First-principles data

When rhombohedral SmNaS2 in R-3m is calculated with r²SCAN, the Fröhlich coupling constant α for electrons is 1.92, the polaron binding energy for electrons is 73 meV, the effective mass of the electron polaron is 0.81 m0 and the effective longitudinal optical phonon frequency is 37 meV.